{"compound": "Cd2TeSe", "space_group": "P3m1, #156", "system": "hole carriers", "method": "HSE06 + SOC", "thermopower at 300 K for a doping level of 1e+18 cm⁻³ [μV/K]": 393, "thermopower at 300 K for a doping level of 1e+19 cm⁻³ [μV/K]": 208, "thermopower at 300 K for a doping level of 1e+20 cm⁻³ [μV/K]": 80, "thermopower at 300 K for a doping level of 1e+21 cm⁻³ [μV/K]": 25}
{"compound": "CaRuSn4", "space_group": "I4/mcm", "method": "r²SCAN", "perceptual lightness L*": 74, "CIELAB a*": 8, "b*": 2, "CIELAB chroma C*": 9}
{"compound": "Y2Sc2Si2C", "space_group": "I4/mmm, #139", "method": "r²SCAN", "average volume per atom [Å^3/atom]": 20.6}
{"compound": "Sr4Pd3Pt", "space_group": "Pmm2, #25", "method": "r²SCAN", "DOS(EF) [per eV per atom]": 0.22}
{"compound": "Sc6MoAs2", "space_group": "P-62m, #189", "method": "r²SCAN", "computed band gap [eV]": 0.00}
{"compound": "Rb6I3BrCl2", "space_group": "C2/m, #12", "method": "r2SCAN+rVV10", "unsigned quadrupole coupling constant (QCC) of Cl [MHz]": 1.38, "frequency of the uppermost Cl NQR line [MHz]": 0.690}
{"compound": "GaAlB3N5", "space_group": "R3m", "method": "r²SCAN", "a [Å]": 2.809, "unit-cell edge length c [Å]": 34.55, "density [g/cm³]": 4.203, "mean nearest-neighbour distance [Å]": 1.623, "shortest N–X distance (X in the first shell) [Å]": 1.503, "distance from nitrogen to the furthest atom in its first coordination sphere [Å]": 1.900}
{"compound": "ZrOI2", "space_group": "R3m, #160", "method": "rev-vdW-DF2", "computed band gap [eV]": 0.77}
{"compound": "Hf6Zn5Ga", "space_group": "Immm, #71", "method": "r²SCAN", "unscreened Drude ħω_p [eV]": 3.19, "smallest principal value of unscreened ħω_p [eV]": 3.09, "ħω of the lowest plasmon [eV]": 16.15, "solar absorptance αs (opaque) [%]": 45, "visible light transmittance of a 10 nm film [%]": 17, "bandwidth of hyperbolic dispersion [eV]": 0.00}
{"compound": "sibirskite (CaBO2(OH))", "method": "r²SCAN", "remark": "without LO-TO splitting", "maximum zone-center phonon frequency (no LO-TO splitting) [cm⁻¹]": 2936}
{"compound": "AlSiPS", "space_group": "P3m1, #156", "method": "r2SCAN+rVV10", "energy above the hull (EAH) [meV per atom]": 110, "cohesive energy [eV atom⁻¹]": 4.39, "density [g/cm³]": 2.29}
{"compound": "Rb2Co(H2P2O7)2·2H2O", "space_group": "P-1, #2", "method": "r2SCAN+U", "averaged Rb self-IFC [N/m]": 30, "averaged Co self-IFC [N/m]": 183, "averaged H self-IFC [N/m]": 219, "averaged P self-IFC [N/m]": 1043, "averaged O self-IFC [N/m]": 413}
{"compound": "Rb2TlScBr6", "space_group": "R-3, #148", "method": "r2SCAN+rVV10", "me* [m_0]": 2.30}
{"compound": "Hg2Zn6S7Se", "space_group": "P3m1, #156", "method": "MACE-MPA-0 (machine-learned potential)", "remark": "without LO-TO splitting", "maximum zone-center phonon frequency (no LO-TO splitting) [cm⁻¹]": 310}
{"compound": "BaIn2As2", "space_group": "R-3m, #166", "method": "r2SCAN+rVV10", "computed band gap [eV]": 0.00}
{"compound": "PbVO3Cl", "space_group": "Pnma", "system": "(100) surface, ending in Pb over O", "method": "r2SCAN+rVV10", "γ_surf [J m-2]": 0.33}